DFT results

F-43m SiC(110) on R-3 CaPdF6(12-32) was studied in r2SCAN+rVV10, where its ideal work of separation (W_sep) equals 3.61 J m-2, its shortest film–substrate distance equals 1.46 Å and its interface dipole potential step ΔV equals -1.23 eV. Kr [Fm3̄m, #225] (at 2 GPa) was studied in HSE06+BSE, where its binding energy E_bind of the lowest momentum-direct exciton equals 1.207 eV, its spectral position of the lowest-energy bright exciton equals 7.645 eV and its n_BSE(589 nm) equals 1.627. As measured, Kr (solid, Fm-3m) at ambient pressure has an exciton binding energy of 1.5 eV (single crystal, n=1 Frenkel exciton) and a refractive index of 1.346 (at 546.1 nm, solid at the triple point). Within r2SCAN with spin–orbit coupling, hole carriers in Zn₂SiO₄ [R3̄, #148] (remark: The holes are so heavy that they may hop rather than move in bands, which the calculation assumes) is found to have a S at carrier concentration 1e+18 cm⁻³ and T = 600 K of 780 uV/K, a S at carrier concentration 1e+19 cm⁻³ and T = 600 K of 582 uV/K, a S at carrier concentration 1e+20 cm⁻³ and T = 600 K of 385 uV/K and a S at carrier concentration 1e+21 cm⁻³ and T = 600 K of 197 uV/K. Within r2SCAN with HSE06 band edges, manganese on the niobium site in monoclinic SrNb₂O₆ (reduced coordinates (0.01, 0.53, 0.14), position 4e) is found to have an unpaired electron count at charge +2 of 2, an unpaired electron count at charge +1 of 1, an unpaired electron count at charge 0 of 2, an unpaired electron count at charge -1 of 3, an unpaired electron count at charge -2 of 4 and an unpaired electron count at charge -3 of 5.